Simulation summary

| formula | symmetry | theory | remark | result |
|---|---|---|---|---|
| CuGa3As2Se2 | P-4m2 | r²SCANh | - | total magnetization 0.00 μB per formula unit |
| Mn2PCl | P-6m2 | DFT-HSE06 | - | magnetic moment 0.00 μB per formula unit |
| Ti4V5Mo3B8C4 | Amm2 | DFT-r2SCAN | - | total magnetic moment per formula unit 0.00 μB |
| Fe12O13 | P1 | r²SCAN+U+rVV10 | - | magnetic moment 0.00 μB/formula unit |
| LiFe4S5 | P2/c | DFT-r2SCAN | - | net moment m per formula unit 0.00 Bohr magnetons |
| BeSiN2 | Pca21 | DFT-r2SCAN | - | magnetic moment 0.00 μB per formula unit |
| Cu2NiF6 | P42/mnm | PBE+U | - | total spin moment 0.00 μB per formula unit |
| NiPdF4 | I-4m2 | r²SCAN+U | - | net moment 0.00 μB/formula unit |
| MgHfN2 | I41/amd | DFT-HSE06 | - | magnetic moment 0.00 μB per formula unit |
| SnNb2S4 | R-3m | DFT-r2SCAN | - | total magnetic moment per formula unit 0.00 μB |
| CaCu3Mn2Ru2O12 | C2/m | DFT-r2SCAN | the magnetic order is undecided | total magnetic moment per formula unit 3.0 μB |
| MnFeCoNi5 | Pmm2 | DFT-PBE | another spin order may be lower | total magnetic moment per formula unit 10.37 μB |
| Mn3Ir3Ga2B | P-62m | DFT-r2SCAN | - | magnetic moment 12.37 μB per formula unit |
| CsCl-type TiCo | - | DFT-PBE | - | net moment m per formula unit 0.85 Bohr magnetons |
| Ag3PSe4 | Pmn21 | DFT-r2SCAN | - | magnetic moment 0.00 μB per formula unit |
| Cu8Ga7BO16 | P1 | DFT-r2SCAN | - | total magnetic moment 0.00 μB per formula unit |